Computed values

crystalline TaAlN2 on amorphous HfSiO4 with 7 O/nm² between them by r2SCAN meta-GGA (remark: a learned potential made the glass) -> work function of the parted electrode 4.957 eV
crystalline Hf3Al in contact with amorphous Al2O3 by r2SCAN meta-GGA (remark: a learned potential made the glass) -> work function of the parted electrode 3.974 eV, unrelaxed work of separation 3.491 J/m²
Mo3V in contact with amorphous Al2O3 by r2SCAN meta-GGA (remark: a learned potential made the glass) -> work function of the parted electrode 3.984 eV, unrelaxed work of separation 2.421 J/m²
crystalline HfNbN2 in contact with amorphous HfO2, with 4.5 O/nm² at the interface by r2SCAN meta-GGA (remark: a learned potential made the glass) -> work function of the parted electrode 5.670 eV